Al3NP2 (P3m1, #156), constrained to the Ga3NP2 lattice; PBEsol; bulk modulus B 97 GPa
Ti10Sn3Sb3 (P-62m, #189); r2SCAN (remark: metallic, and in good metals electrons carry most of the heat); B/G 2.69; longitudinal sound velocity 5.10 km s⁻¹; sound velocity vT (shear mode) 2.54 km s⁻¹; mean sound speed 2.85 km s⁻¹; Debye characteristic temperature 319 K; minimal lattice thermal conductivity (k_min) 0.80 W/mK
Ni3PdGa8 (Pm-3m, #221); r2SCAN; lowest optical phonon frequency at Γ (imaginary shown as negative) 103.0 1/cm
HfTa5B4 (P4/m, #83); r2SCAN; bare Drude plasma energy 4.92 eV; minimum Drude plasma frequency over polarization directions 4.46 eV; lowest plasmon energy 22.68 eV; solar absorptance of an opaque sample 45 %; visible light transmittance of a 10 nm film 20 %; spectral width of the indefinite-permittivity range 0.00 eV
Zr4C2SO (R-3m, #166); SevenNet-l3i5 (machine-learned potential); C44 72.11 GPa; Poisson's ratio (Voigt–Reuss–Hill average) 0.331; polycrystalline P-wave velocity 6.837 km s⁻¹; S-wave velocity of the polycrystalline material 3.438 km s⁻¹; elastic Debye temperature θD 472.5 K
CsCl2 (I4/mmm, #139), K substitutional on Cs, 1 in every 10 substituted; LDA; theoretical largest Eg near the Fermi energy 2.806 eV; theoretical energy separation between the highest filled and lowest empty states 2.806 eV
Ni7Sn (Fm-3m, #225); r2SCAN; density of electronic states at εF 0.80 per eV per atom
Pr3CBr5 (P-1); r²SCAN+rVV10; VB1–VB2 splitting 1.26 eV